PBEsol gives CsMnCl3 in Pm-3m a net moment of 0.00 μB/formula unit.